Sc2BiSe [#187]
functional: r2SCAN
formation energy from the elements: -1.28 eV per atom

WRu2Si [P4/mmm]
functional: HSE06
remark: doubtful: it includes the strain energy of another functional's geometry
formation energy from the elements: -0.47 eV per atom